First-principles data

[PBEsol+DMFT] Nb2MoCo intermetallic (#123): Sommerfeld parameter γ = 14.428 mJ/(mol K²)
[r²SCAN, harmonic, at constant volume] La2(CN2)3 (#15): molar heat capacity at constant volume at 298 K (harmonic, r²SCAN) = 183 J/(mol K)